First-principles data

When Co₃NiGeSi₃ (R3) is calculated with GGA-PBEsol, the ΔE_f is -0.57 eV/atom.
When the junction between SiGe (Ge content 78.125%) and Si, (001) orientation, at the in-plane lattice constant of Si₀.₉₃₇₅Sn₀.₀₆₂₅ is calculated with HSE06 + SOC, the ΔE_c (Si relative to Si₀.₂₁₈₇₅Ge₀.₇₈₁₂₅) is -0.483 eV, the ΔE_v (Si₀.₂₁₈₇₅Ge₀.₇₈₁₂₅ relative to Si) is 0.659 eV, the calculated energy gap of Si₀.₂₁₈₇₅Ge₀.₇₈₁₂₅ is 0.741 eV and the calculated energy gap of Si is 0.918 eV.
We ran r2SCAN with HSE06 band edges on O on S's site in rock-salt MgS (Fm-3m) and found that its ε(+/0) − E_v is 0.07 eV and its donor ionization energy (+/0) is 3.73 eV.
We ran r²SCAN on perovskite-type TmRh₃B and found that its volume-normalized absorption cross section of a small nanosphere in water (400–700 nm) is 10 μm²/μm³ and its volume-normalized absorption cross section of a small nanosphere in water (700–1350 nm) is 3.6 μm²/μm³.
We ran r²SCAN on Sc₃CuC₂ (P6₃/mmc) and found that its ΔE_f is -0.42 eV/atom.
When TiRh4Pt4 (Cm) is calculated with r²SCAN, the ΔE_f is -0.39 eV/atom.
When YPd₅Al₄ (P4/mmm) (+0.75% uniaxial strain parallel to [100]) is calculated with HISS (remark: doubtful: differences from other cells or methods may come from unequal k-meshes, smearings or other settings), the E_strain is 0.158 meV per atom and the σ (uniaxial, tension positive) is 0.341 GPa.
We ran r²SCAN on Ca₂MgPt₄Sn₃ (P-4m2) and found that its ħω_p is 4.55 eV, its rms electron group velocity at E_F is 5.86 ×10⁵ m/s, its ρλ is 14.5 ×10⁻¹⁶ Ω m², its minimum plasma frequency is 3.44 eV, its largest principal plasma frequency is 5.01 eV and its ρλ product along the best axis is 11.7 ×10⁻¹⁶ Ω m².
We ran HSE on a Ca interstitial (Caᵢ) in haidingerite (CaHAsO₄·H₂O) (remark: further charges may be stable) and found that its ε(2+/0) − E_v is 3.66 eV and its E_c − ε(2+/0) is 2.62 eV.
We ran r²SCAN on LaPt₃P (I4mm) and found that its mean Bader basin volume V_Bader of La is 19.1 Å3, its mean Bader basin volume V_Bader of Pt is 19.8 Å3 and its mean Bader basin volume V_Bader of P is 13.2 Å3.
When Pr2CoTiO6 (P21/c) is calculated with r2SCAN+U, the atomic volume is 12.2 Å³/atom.
When BaNiSn₃ (I4mm) is calculated with r²SCAN, the shear modulus G is 34.6 GPa, the Young's modulus of elasticity is 87.6 GPa, the Poisson's ratio σ is 0.26, the ρ is 7.15 g cm⁻³, the bulk modulus is 62.0 GPa and the universal elastic anisotropy (A_U) is 0.05.
We ran r²SCAN on Ni₅Cu₃ (R-3m) and found that its largest site-resolved magnetic moment is 0.63 Bohr magnetons, its saturation magnetic polarisation J_s is 0.37 T, its magnitude of the spin polarization at the Fermi level is 62 % and its energy of the lowest non-ferromagnetic order relative to the ferromagnetic state is 19 meV per magnetic atom.
When Sc₃AlO₆ (Cmc2₁) (temp. 600 K) is calculated with r²SCAN, the κ_lat (a axis) is 2.9 W/m-K, the LTC along the b-axis is 2.2 W/m-K and the lattice part of the thermal conductivity along c is 3.5 W/m-K.
We ran r2SCAN with HSE06 band edges on a Hf atom occupying an Y lattice site (Hf(Y)) in xenotime yttrium(III) phosphate (I4₁/amd) and found that its E_ZPL (hole capture, initial charge 0) is 5.95 eV.
We ran r2SCAN+D3(BJ) on the (11-20) SrPtO₃ surface (R-3) (11.1 Å thick) and found that its surface energy per unit area is 1.27 J m-2.